Crystal; Space group; System; Theory; Remark; Result
Ni3Cu3Al2; R3m; neutral Al vacancy (8-fold site), 32-atom cell; MS-PBEl; -; average DOS within approximately ±0.4 eV of the Fermi level 0.580 states/eV per atom
InAgMg2Ba; I4mm, #107; Zn incorporated on the Ag sublattice (Zn_Ag), 20% Zn-doped; MS-PBEl; -; average DOS within approximately ±0.4 eV of the Fermi level 0.687 states/eV per atom
Mo3TaTe8; Imm2, #44; -; mTASK; -; average DOS within approximately ±0.4 eV of the Fermi level 0.291 states/eV per atom
ordered In4.5Ga0.5Pb; P4/mmm, #123; (010) plane strained biaxially by +1%; r²SCAN; -; average DOS within approximately ±0.4 eV of the Fermi level 0.466 states/eV per atom
hcp elemental silver; P63/mmc, #194; -; HSE12; -; "average DOS within approximately ±0.4 eV of the Fermi level 0.245 states/eV per atom; highest zone-center phonon frequency of the computed cell 160.9 1/cm"
Mn5Li7O12; P2/m, #10; -; OFR2; -; "average DOS within approximately ±0.4 eV of the Fermi level 0.231 states/eV per atom; spin polarization near the Fermi level -98.97 %; largest single-site spin moment (m_max) 2.317 Bohr magnetons"
Ru6YAs4; P-6m2, #187; -; HSE06; -; average DOS within approximately ±0.4 eV of the Fermi level 0.344 states/eV per atom
HgPbTe2; C2/m, #12; -; LDA; -; average DOS within approximately ±0.4 eV of the Fermi level 0.323 states/eV per atom
cubic Yb4As3; -; neutral As vacancy (V_As), 28-atom simulation cell; TASK; -; average DOS within approximately ±0.4 eV of the Fermi level 0.321 states/eV per atom
Ni2CoMnTe8; C2/m, #12; -; LDA; not the ground state; "average DOS within approximately ±0.4 eV of the Fermi level 0.626 states/eV per atom; spin polarization near the Fermi level -13.83 %; largest single-site spin moment (m_max) 2.648 Bohr magnetons"
ordered MgGa4.5Al0.5; P4/mmm, #123; -; vdW-DF2; -; average DOS within approximately ±0.4 eV of the Fermi level 0.381 states/eV per atom
NbCoGe; Pnma; +0.75% uniaxial strain along [001]; vdW-DF2; -; average DOS within approximately ±0.4 eV of the Fermi level 0.627 states/eV per atom